First-principles data

CaScSb [P4/nmm] by r2SCAN => resistivity times mean free path, ρλ (along c) 38.68 10⁻¹⁶ Ω m²
CaGa2Si2 [P-3m1], fixed LaGa2Si2 cell by r2SCAN => resistivity times mean free path, ρλ (along c) 40.72 10⁻¹⁶ Ω m²